First-principles data

Co1 Cu4 Ni1 Sn2 (C2/m, no. 12) (m/n superlattice, m = 2, n = 2) was studied in DFT (PBE) (remark: doubtful), where its largest local spin magnetic moment μ_spin equals 0.246 μB.